When holes in CdSeO4 (Pmn21) is calculated with HSE06 + spin-orbit coupling, the Seebeck coefficient at 900 K (doping 1e+18 per cm³) is 899 μV/K, the Seebeck coefficient at 900 K (doping 1e+19 per cm³) is 701 μV/K, the Seebeck coefficient at 900 K (doping 1e+20 per cm³) is 502 μV/K and the Seebeck coefficient at 900 K (doping 1e+21 per cm³) is 304 μV/K.

We ran r2SCAN + spin-orbit coupling on positive charge carriers (holes) in Ga$_2$GeSe (I$\bar{4}$2d) (remark: The undoped crystal's own electrons and holes change the coefficient by 10 μV/K or more up to 10¹⁸ per cm³ at 900 K, and the second set's often at heavier doping and lower temperature too. Those values hang on the gap, and on giving electrons and holes the same relaxation time. r2SCAN usually makes a gap too narrow. HSE06 gives these bands a gap of 1.14 eV) and found that its Seebeck coefficient at 900 K (doping 1e+18 per cm³) is 459 μV/K, its Seebeck coefficient at 900 K (doping 1e+19 per cm³) is 504 μV/K, its Seebeck coefficient at 900 K (doping 1e+20 per cm³) is 313 μV/K and its Seebeck coefficient at 900 K (doping 1e+21 per cm³) is 140 μV/K.

When positive charge carriers (holes) in iridium(III) sulfide (Pbcn) is calculated with r2SCAN + spin-orbit coupling (remark: The undoped crystal's own electrons and holes change the coefficient by 10 μV/K or more up to 10¹⁸ per cm³ at 900 K, and the second set's often at heavier doping and lower temperature too. Those values hang on the gap, and on giving electrons and holes the same relaxation time. r2SCAN usually makes a gap too narrow), the Seebeck coefficient at 900 K (doping 1e+18 per cm³) is 455 μV/K, the Seebeck coefficient at 900 K (doping 1e+19 per cm³) is 496 μV/K, the Seebeck coefficient at 900 K (doping 1e+20 per cm³) is 310 μV/K and the Seebeck coefficient at 900 K (doping 1e+21 per cm³) is 150 μV/K.

We ran HSE06 + spin-orbit coupling on positive charge carriers (holes) in Na$_2$SiO$_2$(OH)$_2$·4H$_2$O (P$\bar{1}$) (remark: The holes are so heavy that they may hop rather than move in bands, which the calculation assumes) and found that its Seebeck coefficient at 900 K (doping 1e+18 per cm³) is 860 μV/K, its Seebeck coefficient at 900 K (doping 1e+19 per cm³) is 662 μV/K, its Seebeck coefficient at 900 K (doping 1e+20 per cm³) is 464 μV/K and its Seebeck coefficient at 900 K (doping 1e+21 per cm³) is 266 μV/K.

We ran HSE06 + spin-orbit coupling on n-type conduction in GeB$_4$O$_7$ (Pmn2$_1$) and found that its Seebeck coefficient at 900 K (doping 1e+18 per cm³) is -617 μV/K, its Seebeck coefficient at 900 K (doping 1e+19 per cm³) is -419 μV/K, its Seebeck coefficient at 900 K (doping 1e+20 per cm³) is -227 μV/K and its Seebeck coefficient at 900 K (doping 1e+21 per cm³) is -75 μV/K.

We ran HSE06 + spin-orbit coupling on electrons in Na3SnSi3O9F (C2/m) and found that its Seebeck coefficient at 900 K (doping 1e+18 per cm³) is -552 μV/K, its Seebeck coefficient at 900 K (doping 1e+19 per cm³) is -355 μV/K and its Seebeck coefficient at 900 K (doping 1e+20 per cm³) is -170 μV/K.

We ran r2SCAN + spin-orbit coupling on electrons in Ca2RhTaO6 (P21/c) and found that its Seebeck coefficient at 900 K (doping 1e+18 per cm³) is -749 μV/K, its Seebeck coefficient at 900 K (doping 1e+19 per cm³) is -551 μV/K, its Seebeck coefficient at 900 K (doping 1e+20 per cm³) is -354 μV/K and its Seebeck coefficient at 900 K (doping 1e+21 per cm³) is -160 μV/K.

We ran r2SCAN + spin-orbit coupling on holes in Ag2Ti4O9 (C2/m) and found that its Seebeck coefficient at 900 K (doping 1e+18 per cm³) is 760 μV/K, its Seebeck coefficient at 900 K (doping 1e+19 per cm³) is 562 μV/K, its Seebeck coefficient at 900 K (doping 1e+20 per cm³) is 362 μV/K and its Seebeck coefficient at 900 K (doping 1e+21 per cm³) is 157 μV/K.

When n-type conduction in aluminum vanadate (C2/m) is calculated with HSE06 + spin-orbit coupling, the Seebeck coefficient at 900 K (doping 1e+18 per cm³) is -882 μV/K, the Seebeck coefficient at 900 K (doping 1e+19 per cm³) is -684 μV/K, the Seebeck coefficient at 900 K (doping 1e+20 per cm³) is -485 μV/K and the Seebeck coefficient at 900 K (doping 1e+21 per cm³) is -285 μV/K.

We ran r2SCAN + spin-orbit coupling on n-type conduction in Sn(AsO$_4$)F (Pnma) and found that its Seebeck coefficient at 900 K (doping 1e+18 per cm³) is -514 μV/K, its Seebeck coefficient at 900 K (doping 1e+19 per cm³) is -318 μV/K and its Seebeck coefficient at 900 K (doping 1e+20 per cm³) is -140 μV/K.

We ran HSE06 on n-type conduction in strontium gallate (P2$_1$/c) and found that its Seebeck coefficient at 900 K (doping 1e+18 per cm³) is -512 μV/K, its Seebeck coefficient at 900 K (doping 1e+19 per cm³) is -316 μV/K and its Seebeck coefficient at 900 K (doping 1e+20 per cm³) is -139 μV/K.

When n-type conduction in SrCu$_2$GeS$_4$ (P3$_2$21) is calculated with r2SCAN + spin-orbit coupling, the Seebeck coefficient at 900 K (doping 1e+18 per cm³) is -656 μV/K, the Seebeck coefficient at 900 K (doping 1e+19 per cm³) is -458 μV/K, the Seebeck coefficient at 900 K (doping 1e+20 per cm³) is -264 μV/K and the Seebeck coefficient at 900 K (doping 1e+21 per cm³) is -92 μV/K.

We ran HSE06 + spin-orbit coupling on positive charge carriers (holes) in ZrPtSi (Pnma) and found that its Seebeck coefficient at 900 K (doping 1e+18 per cm³) is -20 μV/K, its Seebeck coefficient at 900 K (doping 1e+19 per cm³) is -19 μV/K, its Seebeck coefficient at 900 K (doping 1e+20 per cm³) is -8 μV/K and its Seebeck coefficient at 900 K (doping 1e+21 per cm³) is 60 μV/K.

We ran r2SCAN + spin-orbit coupling on holes in SrSnO3 (Imma) and found that its Seebeck coefficient at 900 K (doping 1e+18 per cm³) is 820 μV/K, its Seebeck coefficient at 900 K (doping 1e+19 per cm³) is 621 μV/K, its Seebeck coefficient at 900 K (doping 1e+20 per cm³) is 423 μV/K and its Seebeck coefficient at 900 K (doping 1e+21 per cm³) is 226 μV/K.

When electrons in Ag2ZnIn2S5 (Cm) is calculated with HSE06 + spin-orbit coupling, the Seebeck coefficient at 900 K (doping 1e+18 per cm³) is -419 μV/K, the Seebeck coefficient at 900 K (doping 1e+19 per cm³) is -229 μV/K and the Seebeck coefficient at 900 K (doping 1e+20 per cm³) is -85 μV/K.

When positive charge carriers (holes) in yttrium pentaphosphide (P2$_1$/m) is calculated with r2SCAN + spin-orbit coupling (remark: The undoped crystal's own electrons and holes change the coefficient by 10 μV/K or more up to 10¹⁹ per cm³ at 600 K and up to 10²⁰ at 900 K, and the second set's often at heavier doping and lower temperature too. Those values, of which some even have their sign reversed, hang on the gap, and on giving electrons and holes the same relaxation time. r2SCAN usually makes a gap too narrow. HSE06 gives these bands a gap of 0.70 eV), the Seebeck coefficient at 900 K (doping 1e+18 per cm³) is -109 μV/K, the Seebeck coefficient at 900 K (doping 1e+19 per cm³) is 10 μV/K, the Seebeck coefficient at 900 K (doping 1e+20 per cm³) is 247 μV/K and the Seebeck coefficient at 900 K (doping 1e+21 per cm³) is 124 μV/K.

When n-type conduction in Mg$_3$Nb$_6$O$_{11}$ (P$\bar{3}$m1) is calculated with r2SCAN + spin-orbit coupling (remark: The undoped crystal's own electrons and holes change the coefficient by 10 μV/K or more up to 10¹⁹ per cm³ at 600 K and up to 10²⁰ at 900 K, and the second set's often at heavier doping and lower temperature too. Those values hang on the gap, and on giving electrons and holes the same relaxation time. r2SCAN usually makes a gap too narrow. HSE06 gives these bands a gap of 1.20 eV), the Seebeck coefficient at 900 K (doping 1e+18 per cm³) is -53 μV/K, the Seebeck coefficient at 900 K (doping 1e+19 per cm³) is -100 μV/K, the Seebeck coefficient at 900 K (doping 1e+20 per cm³) is -277 μV/K and the Seebeck coefficient at 900 K (doping 1e+21 per cm³) is -146 μV/K.

We ran HSE06 + spin-orbit coupling on electrons in CsCl-type TlI (Pm-3m) and found that its Seebeck coefficient at 900 K (doping 1e+18 per cm³) is -468 μV/K, its Seebeck coefficient at 900 K (doping 1e+19 per cm³) is -275 μV/K and its Seebeck coefficient at 900 K (doping 1e+20 per cm³) is -112 μV/K.

We ran r2SCAN + spin-orbit coupling on n-type conduction in 2H-zinc selenide and found that its Seebeck coefficient at 900 K (doping 1e+18 per cm³) is -380 μV/K, its Seebeck coefficient at 900 K (doping 1e+19 per cm³) is -194 μV/K and its Seebeck coefficient at 900 K (doping 1e+20 per cm³) is -66 μV/K.

We ran r2SCAN + spin-orbit coupling on positive charge carriers (holes) in aluminum arsenate (I$\bar{4}$) (remark: The holes are so heavy that they may hop rather than move in bands, which the calculation assumes) and found that its Seebeck coefficient at 900 K (doping 1e+18 per cm³) is 943 μV/K, its Seebeck coefficient at 900 K (doping 1e+19 per cm³) is 745 μV/K, its Seebeck coefficient at 900 K (doping 1e+20 per cm³) is 546 μV/K and its Seebeck coefficient at 900 K (doping 1e+21 per cm³) is 347 μV/K.

We ran HSE06 + spin-orbit coupling on n-type conduction in Ba$_5$Bi$_2$O$_{10}$ (Cc) and found that its Seebeck coefficient at 900 K (doping 1e+18 per cm³) is -572 μV/K, its Seebeck coefficient at 900 K (doping 1e+19 per cm³) is -375 μV/K, its Seebeck coefficient at 900 K (doping 1e+20 per cm³) is -186 μV/K and its Seebeck coefficient at 900 K (doping 1e+21 per cm³) is -33 μV/K.

We ran HSE06 + spin-orbit coupling on n-type conduction in SrRh$_2$(SeO$_3$)$_4$ (P2/m) and found that its Seebeck coefficient at 900 K (doping 1e+18 per cm³) is -793 μV/K, its Seebeck coefficient at 900 K (doping 1e+19 per cm³) is -595 μV/K, its Seebeck coefficient at 900 K (doping 1e+20 per cm³) is -397 μV/K and its Seebeck coefficient at 900 K (doping 1e+21 per cm³) is -203 μV/K.

When holes in Ca2In2S5 (P-3m1) is calculated with HSE06 + spin-orbit coupling, the Seebeck coefficient at 900 K (doping 1e+18 per cm³) is 672 μV/K, the Seebeck coefficient at 900 K (doping 1e+19 per cm³) is 474 μV/K, the Seebeck coefficient at 900 K (doping 1e+20 per cm³) is 278 μV/K and the Seebeck coefficient at 900 K (doping 1e+21 per cm³) is 94 μV/K.

When positive charge carriers (holes) in potassium tetrachloropalladate(II) (P4/mmm) is calculated with r2SCAN + spin-orbit coupling, the Seebeck coefficient at 900 K (doping 1e+18 per cm³) is 796 μV/K, the Seebeck coefficient at 900 K (doping 1e+19 per cm³) is 605 μV/K, the Seebeck coefficient at 900 K (doping 1e+20 per cm³) is 406 μV/K and the Seebeck coefficient at 900 K (doping 1e+21 per cm³) is 206 μV/K.

We ran r2SCAN + spin-orbit coupling on positive charge carriers (holes) in AgInSeS (Cc) (remark: The undoped crystal's own electrons and holes change the coefficient by 10 μV/K or more up to 10¹⁹ per cm³ at 900 K, and the second set's often at heavier doping and lower temperature too. Those values, of which some even have their sign reversed, hang on the gap, and on giving electrons and holes the same relaxation time. r2SCAN usually makes a gap too narrow. HSE06 gives these bands a gap of 1.22 eV) and found that its Seebeck coefficient at 900 K (doping 1e+18 per cm³) is -18 μV/K, its Seebeck coefficient at 900 K (doping 1e+19 per cm³) is 486 μV/K, its Seebeck coefficient at 900 K (doping 1e+20 per cm³) is 323 μV/K and its Seebeck coefficient at 900 K (doping 1e+21 per cm³) is 158 μV/K.

When n-type conduction in HP2-silicon disulfide is calculated with r2SCAN + spin-orbit coupling, the Seebeck coefficient at 900 K (doping 1e+18 per cm³) is -656 μV/K, the Seebeck coefficient at 900 K (doping 1e+19 per cm³) is -458 μV/K, the Seebeck coefficient at 900 K (doping 1e+20 per cm³) is -262 μV/K and the Seebeck coefficient at 900 K (doping 1e+21 per cm³) is -86 μV/K.

We ran r2SCAN + spin-orbit coupling on holes in Sr2CaP2 (Cmc21) and found that its Seebeck coefficient at 900 K (doping 1e+18 per cm³) is 685 μV/K, its Seebeck coefficient at 900 K (doping 1e+19 per cm³) is 487 μV/K, its Seebeck coefficient at 900 K (doping 1e+20 per cm³) is 292 μV/K and its Seebeck coefficient at 900 K (doping 1e+21 per cm³) is 120 μV/K.

We ran r2SCAN + spin-orbit coupling on positive charge carriers (holes) in cesium hexafluorosilicate (Fm$\bar{3}$m) (remark: The holes are so heavy that they may hop rather than move in bands, which the calculation assumes) and found that its Seebeck coefficient at 900 K (doping 1e+18 per cm³) is 913 μV/K, its Seebeck coefficient at 900 K (doping 1e+19 per cm³) is 716 μV/K, its Seebeck coefficient at 900 K (doping 1e+20 per cm³) is 518 μV/K and its Seebeck coefficient at 900 K (doping 1e+21 per cm³) is 318 μV/K.

When n-type conduction in RuSbAs (Pmn2$_1$) is calculated with HSE06 + spin-orbit coupling, the Seebeck coefficient at 900 K (doping 1e+19 per cm³) is -406 μV/K, the Seebeck coefficient at 900 K (doping 1e+20 per cm³) is -266 μV/K and the Seebeck coefficient at 900 K (doping 1e+21 per cm³) is -113 μV/K.

When electrons in CdGaON (Pca21) is calculated with HSE06 + spin-orbit coupling, the Seebeck coefficient at 900 K (doping 1e+18 per cm³) is -430 μV/K, the Seebeck coefficient at 900 K (doping 1e+19 per cm³) is -238 μV/K and the Seebeck coefficient at 900 K (doping 1e+20 per cm³) is -89 μV/K.

We ran HSE06 + spin-orbit coupling on positive charge carriers (holes) in thorium(IV) nitride (R$\bar{3}$m) and found that its Seebeck coefficient at 900 K (doping 1e+18 per cm³) is 721 μV/K, its Seebeck coefficient at 900 K (doping 1e+19 per cm³) is 523 μV/K, its Seebeck coefficient at 900 K (doping 1e+20 per cm³) is 324 μV/K and its Seebeck coefficient at 900 K (doping 1e+21 per cm³) is 130 μV/K.

We ran HSE06 + spin-orbit coupling on holes in InAlSeS2 (Cmc21) and found that its Seebeck coefficient at 900 K (doping 1e+18 per cm³) is 763 μV/K, its Seebeck coefficient at 900 K (doping 1e+19 per cm³) is 564 μV/K, its Seebeck coefficient at 900 K (doping 1e+20 per cm³) is 367 μV/K and its Seebeck coefficient at 900 K (doping 1e+21 per cm³) is 180 μV/K.